Computed values

When Cs3CoBr5 (I4/mcm, no. 140) is calculated with r2SCAN+U+rVV10, the fully spin-polarised energy range at the top of the valence band is 0.01 eV and the spin splitting between the conduction band edges is 1.48 eV. When CsGeVF6 (P1) is calculated with r2SCAN+U, the fully spin-polarised energy range at the top of the valence band is 1.83 eV and the spin splitting between the conduction band edges is 1.20 eV. We ran r2SCAN+U on CrHfVO6 (P42nm, no. 102) and found that its fully spin-polarised energy range at the top of the valence band is 0.54 eV and its spin splitting between the conduction band edges is 0.47 eV. We ran r2SCAN+U on CuMoF6 (P-1) and found that its fully spin-polarised energy range at the top of the valence band is 1.04 eV and its spin splitting between the conduction band edges is 1.86 eV. When RbBe2MoF8 (R-3, no. 148) is calculated with r2SCAN+U, the fully spin-polarised energy range at the top of the valence band is 1.97 eV and the spin splitting between the conduction band edges is 0.15 eV. We ran r2SCAN on Cs4EuMg3F12 (R-3m, no. 166) and found that its fully spin-polarised energy range at the top of the valence band is 6.59 eV and its spin splitting between the conduction band edges is 0.11 eV. When Y2UPuO8 (Pmmm, no. 47) is calculated with r2SCAN+U, the fully spin-polarised energy range at the top of the valence band is 0.45 eV and the spin splitting between the conduction band edges is 0.04 eV. We ran r2SCAN+U on Ni(SO4)2 (R3) and found that its fully spin-polarised energy range at the top of the valence band is 0.16 eV and its spin splitting between the conduction band edges is 4.07 eV.